crystal & symmetry & theory & formation energy [eV/atom] \\
\hline
Po1 Tl1 & Fm$\bar{3}$m & r²SCAN+rVV10 & -0.1 \\
Pt12 Si5 & I4/m & r2SCAN & -0.6 \\
Cu1 Sr1 & P6$_3$/mmc & PBEsol & -0.1 \\
B1 Ba1 Cl1 O2 & P2$_1$ & r²SCAN+rVV10 & -3.0 \\